Compound & Symmetry & Theory & Remark & Result \\
\hline
Ta37Se30 & Pm & r²SCAN+rVV10 & - & cell volume V (Z = 1) 1357 Å³ \\
intermetallic Ir2PtAl3 & P4/mmm, No. 123 & mBEEF & - & conventional cell volume 80.64 Å³; number of atoms in the cell 6 \\
tetradymite-type Sb2Te2Se & - & PBE & - & unit cell volume (hexagonal axes) 494.7 Å³; number of formula units Z 3 \\
intermetallic RhCu & P-6m2, No. 187 & PET-OMat-S (machine-learned potential) & - & conventional cell volume 26.42 Å³; number of atoms in the cell 2 \\
intermetallic Ru3CuAl4 & Pmmm, No. 47 & r2SCAN & - & unit-cell volume 105.2 Å³; number of formula units Z 1 \\
half-Heusler ScNiBi & - & r2SCAN & - & unit cell volume (12 atoms) 239.4 Å³ \\
intermetallic LaPt2Zn3 & P6/mmm, No. 191 & PET-OMat-S (machine-learned potential) & - & volume of the conventional unit cell 111.5 Å³; number of formula units Z 1 \\
PbSn4Te5 & I4/mmm & PET-OMAD-S (machine-learned potential) & - & unit cell volume 629.7 Å³; number of atoms in the cell 20 \\
intermetallic MgIr5Ag2 & P2/m, No. 10 & r2SCAN & - & volume of the conventional unit cell 119.4 Å³; number of atoms in the cell 8 \\
HfZrMoAu & F-43m & r²SCAN+rVV10 & - & unit cell volume (16 atoms) 297.6 Å³ \\
niobium selenide Nb2Se5 & C2/m, No. 12 & MACE-MPA-0 (machine-learned potential) & doubtful: it relaxed to a cell whose proportions differ from the given one's by over 8% & volume of the conventional unit cell (Z = 2) 494.2 Å³; volume per atom 35.30 Å³ \\
PbHgSSe & P4/mmm, No. 123 & LDA & - & unit-cell volume 93.51 Å³; number of atoms in the cell 4 \\
yttrium copper oxide YCuO2 & C2/m, No. 12 & SevenNet-0+D3(BJ) (machine-learned potential) & - & unit cell volume 123.2 Å³; number of formula units Z 2 \\
intermetallic Ta2WRu & P4/mmm, No. 123 & PET-OMat-S (machine-learned potential) & - & volume of the unit cell (4 atoms) 66.11 Å³ \\
palladium lead arsenide Pd5PbAs & P4/mmm, No. 123 & r2SCAN & - & unit cell volume (Z = 1) 117.8 Å³ \\
sodium antimonide NaSb & P21/c, No. 14 & rev-vdW-DF2 & - & conventional cell volume 473.9 Å³; number of atoms in the cell 16 \\
monoclinic barium orthotitanate & - & HSE06+D3 & - & conventional cell volume (28 atoms) 478.5 Å³ \\
strontium magnesium oxide SrMg2O3 & Immm, No. 71 & HSE06 & - & volume of the conventional unit cell (Z = 2) 146.2 Å³ \\
delta-titanium hydride & Fm-3m, No. 225 & r2SCAN & - & volume of the unit cell (Z = 4) 85.56 Å³ \\
ε-FeSi & P213 & r2SCAN & - & cell volume 87.68 Å³; number of formula units Z 4 \\
silver gold mercury phosphide Ag5Au3Hg4P8 & P2/m, No. 10 & r²SCAN+rVV10 & - & unit cell volume (20 atoms) 422.2 Å³ \\
ordered Ga0.4Sc0.6N & C2/m, No. 12 & SevenNet-l3i5 (machine-learned potential) & - & volume of the unit cell 219.8 Å³; number of atoms in the cell 20; volume per atom 10.99 Å³ \\
coesite (silica) & - & rigid-ion Morse (force field) & - & volume of the conventional unit cell (Z = 16) 554.6 Å³ \\
sodium tantalum niobium oxide Na2TaNbO6 & R3, No. 146 & SevenNet-0 (machine-learned potential) & - & conventional cell volume (hexagonal axes) 371.7 Å³; number of atoms in the cell 30; volume per atom 12.39 Å³ \\
WRuPtPd & Pmmm & PBEsol & - & unit-cell volume 57.91 Å³; number of atoms in the cell 4 \\
cobalt monosilicide (CoSi) & P63/mmc, No. 194 & GFN1-xTB (tight binding) & - & unit cell volume 51.69 Å³; number of formula units Z 2 \\
Sr4SbCl5 & Immm & r²SCAN+D3(BJ)-ATM & - & unit cell volume 643.6 Å³; number of atoms in the cell 20; volume per atom 32.18 Å³ \\
Fe3Co2 & R-3m & CHGNet 0.3.0 (machine-learned potential) & - & unit cell volume (hexagonal axes) 170.6 Å³; number of atoms in the cell 15 \\
vanadium iridium carbide V2IrC & R3m, No. 160 & r²SCAN-L & - & unit cell volume (hexagonal axes, 12 atoms) 138.6 Å³ \\
Bi2AlSe2BrCl4 & P-1, No. 2 & r²SCAN+rVV10 & - & conventional cell volume (20 atoms) 554.2 Å³ \\
potassium magnesium ruthenium hydride K2MgRuH6 & P-3m1, No. 164 & rev-vdW-DF2 & - & volume of the unit cell (Z = 1) 146.5 Å³ \\
intermetallic FeNi5 & P2/m, No. 10 & r²SCAN+rVV10 & - & volume of the conventional unit cell 63.67 Å³; number of atoms in the cell 6 \\